Calculated properties

| Crystal | Space group | Method | Cell volume [Å³] | Number of atoms in the cell | Volume per atom [Å³] |
|---|---|---|---|---|---|
| Zn3Cu | Pmmm | r2SCAN+SOC | 52.85 | 4 | 13.21 |